DFT results

Q: What does r²SCAN+rVV10 give for tetragonal MgF₂ (110) covered by cubic MgAu (110)?
A: The minimum atom–atom distance between film and substrate is 2.03 Å and the interface dipole is 0.06 eV.

Q: What does r²SCAN+rVV10 give for hexagonal Ti (0001) covered by hexagonal Co (0001)?
A: The minimum atom–atom distance between film and substrate is 2.34 Å.

Q: What does r²SCAN+rVV10 give for P63mc MoN(10-10) on Pnma SrZrO3(010), fit 2?
A: The minimum atom–atom distance between film and substrate is 2.19 Å.

Q: What does r²SCAN+rVV10 give for triclinic HfZrO₄ (001) [baddeleyite (001)] covered by hexagonal Nb₂AlC (0001)?
A: The minimum atom–atom distance between film and substrate is 2.00 Å and the interface dipole is 0.81 eV.

Task: estimate the r²SCAN+rVV10 result for zircon-type ZrSiO₄ (110) covered by fcc Al (100).
Answer: minimum atom–atom distance between film and substrate 1.82 Å and interface dipole 0.280 eV

Task: estimate the r²SCAN+rVV10 result for Fd-3m YIr2(111) on Ibam SiS2(100).
Answer: minimum atom–atom distance between film and substrate 2.26 Å

Q: What does r²SCAN+rVV10 give for Ima2 Sr2In2O5(100) on I-42d ZnSiAs2(101)?
A: The minimum atom–atom distance between film and substrate is 1.60 Å.

Q: What does r²SCAN+rVV10 give for Im-3m Li(100) on I41/a SrZnF4(001)?
A: The minimum atom–atom distance between film and substrate is 1.76 Å and the interface dipole is -0.69 eV.

Q: What does r²SCAN+rVV10 give for cubic PtP₂ (100) covered by cubic VN (100)?
A: The minimum atom–atom distance between film and substrate is 2.46 Å and the interface dipole is -1.83 eV.

Task: estimate the r²SCAN+rVV10 result for rock-salt CdO (100) covered by trigonal SiO₂ (01-11).
Answer: minimum atom–atom distance between film and substrate 1.64 Å

Q: What does r²SCAN+rVV10 give for monoclinic Ba₂ZnO₃ (001) covered by cubic C (100)?
A: The minimum atom–atom distance between film and substrate is 1.27 Å.

Task: estimate the r²SCAN+rVV10 result for R-3m PtCoO2(0001) on Pm-3m Ca3SnO(110).
Answer: minimum atom–atom distance between film and substrate 2.21 Å and interface dipole 5.70 eV

Q: What does r²SCAN+rVV10 give for Pbcn W2C(010) on Cmc21 Y3GaO6(110)?
A: The minimum atom–atom distance between film and substrate is 1.98 Å and the interface dipole is 2.39 eV.

Task: estimate the r²SCAN+rVV10 result for tetragonal PbTiO₃ (210) covered by tetragonal Ba₃In₂O₆ (001).
Answer: minimum atom–atom distance between film and substrate 1.93 Å and interface dipole -1.61 eV

Task: estimate the r²SCAN+rVV10 result for monoclinic CaGa₄O₇ (100) covered by cubic Ir (111).
Answer: minimum atom–atom distance between film and substrate 2.04 Å and interface dipole -0.01 eV

Task: estimate the r²SCAN+rVV10 result for tetragonal SrHCl (001) covered by cubic CoSi (100).
Answer: minimum atom–atom distance between film and substrate 2.53 Å and interface dipole 0.67 eV